| Crystal | Symmetry | Functional | Result |
|---|---|---|---|
| PdPtHgTe3 | C2/m | r2SCAN | cell volume 607.5 Å³; number of formula units Z 4; volume per atom 25.31 Å³ |
| Al6NP3Sb2 | P3m1, #156 | PBE | unit cell volume 262.3 Å³; number of formula units Z 1 |
| AcLuS3 | Cmcm, #63 | PBEsol | unit cell volume 477.1 Å³; number of atoms in the cell 20; volume per atom 23.86 Å³ |
| Ru2IrO5 | Pmn21, #31 | r2SCAN | unit cell volume (32 atoms) 351.0 Å³ |
| BaSrTi2O6 | P4/mmm | rigid-ion Morse (force field) | unit cell volume 124.5 Å³; number of atoms in the cell 10 |
| Hf2ZrVN4 | P3m1, #156 | PBEsol | unit-cell volume 86.13 Å³; number of formula units Z 1 |
| In2AlP3 | I-4m2 | PBE | cell volume 292.6 Å³; number of formula units Z 2 |
| PrIrPt | Imma, #74 | PBEsol | conventional cell volume (Z = 4) 217.5 Å³ |
| selenium monosulfide (SeS) | C2, #5 | r2SCAN | unit cell volume (24 atoms) 679.0 Å³; volume per atom 28.29 Å³ |
| Li4CoCuIn2 | R3m | PBEsol | volume of the unit cell (hexagonal axes, 24 atoms) 351.7 Å³; volume per atom 14.65 Å³ |
| aluminum antimonide (AlSb) | P42/mnm, #136 | r2SCAN+rVV10 | unit cell volume 245.3 Å³; number of atoms in the cell 8 |
| BaMg2Bi2 | P-3m1, #164 | PET-OMAD-S (machine-learned potential) | volume of the conventional unit cell 166.9 Å³; number of formula units Z 1 |
| SrInCl3 | Cmcm, #63 | rev-vdW-DF2 | unit-cell volume (Z = 4) 612.8 Å³ |
| orthorhombic dicalcium silicide | - | HSE06 | unit cell volume 332.8 Å³; number of formula units Z 4; volume per atom 27.73 Å³ |
| InGa2PAs2 | Imm2, #44 | PBEsol | unit cell volume (12 atoms) 282.2 Å³; volume per atom 23.51 Å³ |
| LiMoZn6 | Fm-3m, #225 | r2SCAN | unit cell volume (Z = 4) 449.6 Å³ |
| Ba4LuIr3O12 | R-3m, #166 | r2SCAN | unit cell volume (hexagonal axes) 864.0 Å³; number of formula units Z 3 |
| wurtzite-kesterite silver zinc tin sulfide | - | PET-OMat-S (machine-learned potential) | unit cell volume 378.2 Å³; number of atoms in the cell 16 |
| InGa2B2As5 | R3m, #160 | PBEsol | unit-cell volume (hexagonal axes) 596.6 Å³; number of formula units Z 3 |
| GaSF | P3m1 | r2SCAN+rVV10 | conventional cell volume (3 atoms) 57.15 Å³ |
| V2S | P4/nmm, #129 | HSE06+D3(BJ) | unit-cell volume (6 atoms) 75.83 Å³; volume per atom 12.64 Å³ |
| Ga4Si2TeSe | I-4 | r2SCAN | unit cell volume (16 atoms) 391.0 Å³; volume per atom 24.44 Å³ |
| Cd4AlVO8 | P2/m, #10 | PBE | unit cell volume (14 atoms) 167.7 Å³; volume per atom 11.98 Å³ |
| rock-salt europium selenide | - | optB86b-vdW | volume of the conventional unit cell (8 atoms) 220.2 Å³; volume per atom 27.52 Å³ |